InAlSb2 [R3m] | GGA-PBEsol | volume of the unit cell (hexagonal axes, 12 atoms) 382.5 Å³ | volume per atom 31.87 Å³
As2BiSc6Se3 [C2/m] | AM05 | volume of the unit cell 504.1 Å³ | number of atoms in the cell 24
In3Pt4Y2 [P-3m1] | r²SCAN | volume of the unit cell (9 atoms) 184.6 Å³ | volume per atom 20.52 Å³
Ir7Sn [Fm-3m] | vdW-DF3-opt2 | volume of the unit cell 475.5 Å³ | number of formula units Z 4
Se4TeZn5 [R3m] | Stillinger-Weber (force field) | volume of the unit cell (hexagonal axes, 30 atoms) 720.6 Å³
NNp2 [P-3m1] | r²SCAN | volume of the unit cell 43.29 Å³ | number of atoms in the cell 3 | volume per atom 14.43 Å³
HfS4Sn [Pc] | r²SCAN | volume of the unit cell (12 atoms) 250.5 Å³
Ge4Ni6Sr [P-6m2] | r²SCAN | volume of the unit cell 153.1 Å³ | number of atoms in the cell 11
CaNi9Sr2 [R3m] | r²SCAN | volume of the unit cell (hexagonal axes) 540.0 Å³ | number of atoms in the cell 36
AsIn3Sb2 [P3m1] | LDA | volume of the unit cell 187.3 Å³ | number of formula units Z 1 | volume per atom 31.22 Å³
Fe2CoNi [Pmmm] | LDA | volume of the unit cell 40.09 Å³ | number of formula units Z 1
As2SeTe2 [R-3m] | rev-vdW-DF2 | volume of the unit cell (hexagonal axes) 400.1 Å³ | number of formula units Z 3 | volume per atom 26.67 Å³
AlCo2Ta [P4/mmm] | r²SCAN | volume of the unit cell (4 atoms) 50.29 Å³
NaCuVN2 [P-4m2] | GGA-PBEsol | volume of the unit cell 66.14 Å³ | number of atoms in the cell 5 | volume per atom 13.23 Å³
zinc-blende aluminum nitride | PBE+D3(BJ) | volume of the unit cell (Z = 4) 84.16 Å³
Al5GaSb6 [Pm] | GGA-PBEsol | volume of the unit cell 350.6 Å³ | number of formula units Z 1